First-principles data

r²SCAN gives Mo₅V (space group Cmmm, no. 65) a volume of the conventional unit cell of 182.6 Å³ and a number of atoms in the cell of 12. r²SCAN predicts that Ir₃MgO₈ (space group Cmmm, no. 65) has a volume of the conventional unit cell (Z = 2) of 253.9 Å³ and a volume per atom of 10.58 Å³. r²SCAN gives Ni₉CoY₂ (space group Pmma, no. 51) a volume of the conventional unit cell (24 atoms) of 319.4 Å³ and a volume per atom of 13.31 Å³. PBEsol predicts that TlZr₄Sc (space group Cmmm, no. 65) has a volume of the conventional unit cell of 265.2 Å³ and a number of atoms in the cell of 12.